{"formula": "Th₃N₄ (trithorium tetranitride)", "sg": "R3̄m", "case": "mobile electrons", "xc": "HSE06 + spin-orbit coupling", "Seebeck coefficient at 600 K (doping 1e+18 per cm³) [μV/K]": -701, "Seebeck coefficient at 600 K (doping 1e+19 per cm³) [μV/K]": -503, "Seebeck coefficient at 600 K (doping 1e+20 per cm³) [μV/K]": -306, "Seebeck coefficient at 600 K (doping 1e+21 per cm³) [μV/K]": -125}
{"formula": "anatase TiO2", "sg": "I41/amd", "case": "F on O's site next to a vacancy of Ti", "xc": "HSE", "remark": "the host may rearrange around F_O–v_Ti(+1)", "transition level above valence band (+1/-3) [eV]": 1.79, "transition level below conduction band (+1/-3) [eV]": 1.86}